Simulation summary

We ran r²SCAN on TiIrZnGa (space group F-43m) and found that its formation enthalpy is -0.57 eV/atom.